crystal & space group & functional & remark & total spin moment [μB per formula unit] \\
\hline
Ba6Ca7 & R-3m & GGA-PBEsol & - & 0.00 \\
Ti$_4$Mn$_5$Al intermetallic & No. 123 & r²SCAN & - & 6.68 \\
cobalt germanide Co$_3$Ge & No. 225 & r²SCAN & - & 4.4 \\
As2 Mn1 O6 & No. 162 & LAK & other calculations of this phase find no net moment & 5.00 \\
As1 F8 Sc1 & No. 62 & r2SCAN+rVV10 & - & 0.00 \\
iron nickel boride FeNi$_3$B$_2$ & No. 42 & LDA & - & 1.75 \\
WAl4 & Im-3m & r²SCAN & - & 0.00 \\
cubic SRO & - & GGA-PBE & - & 1.72 \\
copper mercury aluminum bromide CuHgAlBr$_6$ & No. 1 & r2SCAN+D4 & - & 0.00 \\
Mg2ScAlS5 & P-3m1 & r²SCAN & - & 0.00 \\
lithium aluminium hydride (LiAlH$_4$) & No. 82 & r2SCAN+rVV10 & - & 0.00 \\
barium manganese arsenide (BaMn$_2$As$_2$) & No. 139 & r2SCAN0 & in its own antiferromagnetic order & 0.00 \\
magnesium mercury selenide Mg$_4$HgSe$_5$ & No. 156 & r2SCAN+rVV10 & - & 0.00 \\
scandium hafnium nitride ScHfN$_2$ & No. 166 & r²SCAN & - & 0.00 \\
magnesium iron oxide MgFeO$_2$ & No. 123 & SOGGA & another spin order may be lower & 3.99 \\
Y4BiSe2 & Cmcm & r²SCAN & - & 0.00 \\